DFT results

Q: What does r2SCAN+U give for orthorhombic Pd2NiCdO6 (space group Cmmm)?
A: The density ρ is 7.26 g/cm3 and the signed distance to the hull of all other phases (positive above) is 51 meV/atom.